Calculated properties

| Formula | Symmetry | Theory | Result |
|---|---|---|---|
| Mn1 P1 Ta1 | #62 | r²SCAN | elastic constant C<sub>11</sub> 372 GPa; elastic constant C<sub>12</sub> 181 GPa; elastic constant C<sub>13</sub> 89.6 GPa; elastic constant C<sub>22</sub> 336 GPa; elastic constant C<sub>23</sub> 129 GPa; elastic constant C<sub>33</sub> 315 GPa |
| Ni4 Y1 Zn1 | #65 | r²SCAN | Im ε<sub>inter</sub> at ħω = 3 eV 10; Im ε<sub>inter</sub> at ħω = 5 eV 6.2 |
| Ga<sub>2</sub>Se<sub>3</sub>(010)/TlCl(110) heterojunction | - | r2SCAN+rVV10 with HSE06 band edges | E<sub>v</sub>(Ga<sub>2</sub>Se<sub>3</sub>) - E<sub>v</sub>(TlCl) 1.12 eV; E<sub>c</sub>(Ga<sub>2</sub>Se<sub>3</sub>) - E<sub>c</sub>(TlCl) 0.91 eV |
| Ge2 La6 Ni1 S14 | #143 | r²SCAN | Ge–S nearest-neighbor distance 2.18 Å; Ni–S nearest-neighbor distance 2.55 Å; La–S nearest-neighbor distance 2.84 Å |